Computed values

formula; symmetry; system; theory; remark; result
AlN; P42/mnm; N on Al's site; r2SCAN with HSE06 band edges; -; "E(-1/-2) - E_VBM 3.11 eV; E_CBM - E(-1/-2) 2.09 eV; E(-2/-3) - E_VBM 4.14 eV; E_CBM - E(-2/-3) 1.06 eV; E(-3/-4) - E_VBM 4.32 eV; E_CBM - E(-3/-4) 0.88 eV"
rock-salt MgO; -; B_Mg-Sc_Mg complex; HSE06; B_Mg–Sc_Mg(-2) has rearranged away from the named sites; "E(-1/-2) - E_VBM 6.30 eV; E_CBM - E(-1/-2) 0.24 eV"
Ca2MgO3; P-3m1; N_O defect, crystallographic site 2d, x/a = 1/3, y/b = 2/3, z/c = 0.85; r2SCAN with HSE06 band edges; -; "E(0/-1) - E_VBM 2.49 eV; E_CBM - E(0/-1) 3.24 eV"
GaSe2; P1; Sb_Se defect, 1a site at (0.4, 0.49, 0.43); HSE06; -; "E(+1/0) - E_VBM 0.87 eV; E_CBM - E(+1/0) 0.73 eV; E(0/-1) - E_VBM 1.03 eV; E_CBM - E(0/-1) 0.57 eV"